DFT results

r²SCAN+rVV10 run on SrZrAs2 (R-3m) finished: R at λ = 450 nm = 25 %, R at λ = 550 nm = 38 %, R at λ = 633 nm = 45 %, R at λ = 650 nm = 45 %
r2SCAN meta-GGA run on V4MoFe (P4/mmm) finished: R at λ = 450 nm = 56 %, R at λ = 550 nm = 60 %, R at λ = 633 nm = 61 %, R at λ = 650 nm = 61 %
r2SCAN meta-GGA run on CaScPd2Al4 (Amm2) finished: R at λ = 450 nm = 54 %, R at λ = 550 nm = 54 %, R at λ = 633 nm = 55 %, R at λ = 650 nm = 55 %
r2SCAN meta-GGA run on Cu2O (P21/m) finished: R at λ = 450 nm = 34 %, R at λ = 550 nm = 30 %, R at λ = 633 nm = 31 %, R at λ = 650 nm = 31 %
r2SCAN meta-GGA run on Ca2Pd3Ge (R-3m) finished: R at λ = 450 nm = 51 %, R at λ = 550 nm = 62 %, R at λ = 633 nm = 65 %, R at λ = 650 nm = 64 %
r2SCAN meta-GGA run on Hf2ZrCu6 (P6/mmm) finished: R at λ = 450 nm = 50 %, R at λ = 550 nm = 64 %, R at λ = 633 nm = 66 %, R at λ = 650 nm = 67 %
r2SCAN meta-GGA run on CaAg2Ge (P4/nmm) finished: R at λ = 450 nm = 63 %, R at λ = 550 nm = 61 %, R at λ = 633 nm = 62 %, R at λ = 650 nm = 62 %
r2SCAN meta-GGA run on Ba2SrCu2 (P4/mbm) finished: R at λ = 450 nm = 46 %, R at λ = 550 nm = 49 %, R at λ = 633 nm = 58 %, R at λ = 650 nm = 60 %
r2SCAN meta-GGA run on YCu9In2 (R-3m) finished: R at λ = 450 nm = 62 %, R at λ = 550 nm = 65 %, R at λ = 633 nm = 67 %, R at λ = 650 nm = 67 %
r2SCAN meta-GGA run on Nb4AuSiC2 (P-6m2) finished: R at λ = 450 nm = 48 %, R at λ = 550 nm = 50 %, R at λ = 633 nm = 53 %, R at λ = 650 nm = 53 %
r2SCAN meta-GGA run on ScRh6Ga5 (Cmmm) finished: R at λ = 450 nm = 46 %, R at λ = 550 nm = 44 %, R at λ = 633 nm = 45 %, R at λ = 650 nm = 46 %
r2SCAN meta-GGA run on Ti4Ni2C (Fd-3m) finished: R at λ = 450 nm = 59 %, R at λ = 550 nm = 49 %, R at λ = 633 nm = 44 %, R at λ = 650 nm = 44 %
r2SCAN meta-GGA run on ScHfPt4Ga2 (P-6m2) finished: R at λ = 450 nm = 40 %, R at λ = 550 nm = 38 %, R at λ = 633 nm = 47 %, R at λ = 650 nm = 48 %
r2SCAN meta-GGA run on SrCaZn2In2 (P-3m1) finished: R at λ = 450 nm = 45 %, R at λ = 550 nm = 63 %, R at λ = 633 nm = 64 %, R at λ = 650 nm = 64 %
r2SCAN meta-GGA run on La2Y2Mg (C2/m) finished: R at λ = 450 nm = 62 %, R at λ = 550 nm = 63 %, R at λ = 633 nm = 64 %, R at λ = 650 nm = 64 %
r2SCAN meta-GGA run on TaPt6In (P4/mmm) finished: R at λ = 450 nm = 66 %, R at λ = 550 nm = 59 %, R at λ = 633 nm = 59 %, R at λ = 650 nm = 59 %